Computed values

We ran r2SCAN meta-GGA on Na₂Nb₄O₇(SeO₃)₄ [P-1] and found that its conduction-band effective mass at 3° from the c axis is 1.2 m_0, its conduction-band effective mass at 9° from the a axis is 6.7 m_0 and its electron effective mass m* along a direction tilted 10° from the reciprocal axis b* is 13 m_0.
We ran r²SCAN+rVV10 on Mg4TeSe2S [P-4m2] and found that its in-plane electron effective mass m*ab is 0.25 m_0 and its me* along c is 0.24 m_0.
When MnC₄H₄O₄·4H₂O [P-1] is calculated with r²SCAN+U+rVV10, the electron effective mass at 28° from [01−1] is 1.6 m_0, the electron effective mass at 7° from [011] is 2.4 m_0 and the effective mass of electrons at an angle of 4° to the normal of the (100) plane is 8.9 m_0.
When LaCm₃O₄Br₄ [Amm2] is calculated with r²SCAN+rVV10, the electron effective mass along a is 1.1 m_0, the electron m* (∥ b) is 1.7 m_0 and the me* along c is 4.3 m_0.
When CuGa₅S₈ [P-42m] is calculated with r2SCAN meta-GGA, the in-plane electron effective mass m*ab is 0.24 m_0 and the me* along c is 0.28 m_0.
We ran r2SCAN meta-GGA on LaCuSnS₃ [P2₁/m] and found that its electron m* (∥ b) is 0.66 m_0, its electron effective mass in a direction tilted 21 degrees from the perpendicular to the ab plane is 0.87 m_0 and its conduction-band effective mass at 21° from the a axis is 2.7 m_0.
We ran r²SCAN+U+rVV10 on KAg₂MnCl₈ [P-1] and found that its electron effective mass at 20° from [1−1−1] is 0.50 m_0 and its electron effective mass at 4° from [111] is 14 m_0.
When KBi₃O₄Cl₂ [Amm2] is calculated with r2SCAN meta-GGA, the electron effective mass along a is 0.40 m_0, the electron m* (∥ b) is 0.41 m_0 and the me* along c is 21 m_0.
When ordered Sr₀.₅Ca₀.₅PbCl₄ [P2/m] is calculated with r²SCAN+rVV10, the electron m* (∥ b) is 0.35 m_0, the conduction-band effective mass at 12° from the c axis is 0.97 m_0 and the effective mass of electrons at an angle of 12° to the normal of the (100) plane is 4.6 m_0.
We ran r2SCAN meta-GGA on Li3Sm2DyS6 [C2/m] and found that its electron m* (∥ b) is 0.45 m_0, its electron effective mass along a is 0.45 m_0 and its electron effective mass perpendicular to the ab plane is 0.54 m_0.
When ordered Cs₁.₅RbK₀.₅As [P3m1] is calculated with r²SCAN+rVV10, the in-plane electron effective mass m*ab is 0.21 m_0 and the me* along c is 0.18 m_0.
When K₅OI₂Br [Immm] is calculated with r²SCAN+rVV10, the electron effective mass along a is 0.37 m_0, the electron m* (∥ b) is 0.42 m_0 and the me* along c is 0.42 m_0.
When C₁₅H₁₂ClN₃O₄ [Cc] is calculated with r²SCAN+rVV10, the conduction-band effective mass at 19° from the c axis is 5.6 m_0 and the effective mass of electrons at an angle of 19° to the normal of the (100) plane is 30 m_0.
When calcium orthogermanate (Ca₂GeO₄) [Pnma] is calculated with r2SCAN meta-GGA, the electron m* (∥ b) is 0.47 m_0, the me* along c is 0.47 m_0 and the electron effective mass along a is 0.49 m_0.
We ran r²SCAN+U on iron(II) dithionate (FeS₂O₆) [P-1] and found that its electron effective mass at 8° from [111] is 5.7 m_0, its electron effective mass at 15° from [1−11] is 7.1 m_0 and its electron effective mass at 19° from [10−1] is 23 m_0.
When Sr₃V₅O₁₂ [I4₁/acd] is calculated with r²SCAN+U, the in-plane electron effective mass m*ab is 19 m_0 and the me* along c is 26 m_0.
When Rb₂LiBP₂ [C2/m] is calculated with r²SCAN+rVV10, the conduction-band effective mass at 9° from the a axis is 0.41 m_0, the electron effective mass in a direction tilted 9 degrees from the perpendicular to the ab plane is 0.89 m_0 and the electron m* (∥ b) is 1.3 m_0.
We ran r2SCAN meta-GGA on Rb₃Lu(AsO₄)₂ [P-3m1] and found that its in-plane electron effective mass m*ab is 0.42 m_0 and its me* along c is 0.48 m_0.
When RbDy₂CuSe₄ [Cmcm] is calculated with r²SCAN+rVV10, the electron effective mass along a is 0.28 m_0, the electron m* (∥ b) is 1.0 m_0 and the me* along c is 2.2 m_0.
When C8H24AlGe2P [P-1] is calculated with r²SCAN+rVV10, the electron effective mass at 13° from the b axis is 3.7 m_0, the electron effective mass at 17° from [10−1] is 7.2 m_0 and the electron effective mass at 15° from [101] is 9.2 m_0.
When Ca₃Sb₂Te₂S₄ [R-3m] is calculated with r²SCAN+rVV10, the in-plane electron effective mass m*ab is 0.20 m_0 and the me* along c is 4.5 m_0.
We ran r2SCAN meta-GGA on Zn₈O₂(BO₃)₃(OH)₃ [R32] and found that its in-plane electron effective mass m*ab is 0.44 m_0 and its me* along c is 0.46 m_0.
We ran r2SCAN meta-GGA on Li₃AgPu₂Se₆ [C2/m] and found that its conduction-band effective mass at 2° from the a axis is 5.6 m_0 and its electron m* (∥ b) is 16 m_0.
When Ca2Mn3O8 [C2/m] is calculated with r²SCAN+U, the electron m* (∥ b) is 0.90 m_0, the conduction-band effective mass at 3° from the a axis is 2.9 m_0 and the electron effective mass in a direction tilted 3 degrees from the perpendicular to the ab plane is 13 m_0.